First-principles data

Crystal; Space group; Theory; Remark; Magnetic moment per formula unit [μB]
triclinic Cr4Ti5GeO18; P1; r2SCAN+U; the magnetic order is undecided; 6.00
monoclinic CrMnAsF; P2/m; r2SCAN+rVV10; -; 0.31
triclinic NaFe2O4; P-1; r2SCAN; -; 1.00
orthorhombic Y3MgRu; Fmmm; r2SCAN; -; 0.21